Computed values

r²SCAN run on crystalline TiWN2/a-HfO2, with 7 interfacial O atoms per nm² (remark: a learned potential made the glass; this method failed its lab check) finished: effective work function = 5.233 eV